## GaAlN2 [P4/nmm], +3% shear strain between [110] and [001]
HSE results
calculated band gap: 3.27 eV

## ZrO2 [P42/nmc], +3% uniaxial strain along [100], other dimensions held
TM results
energy relative to the unstrained cell: 10.50 meV/atom
uniaxial stress, positive in tension: 10.03 GPa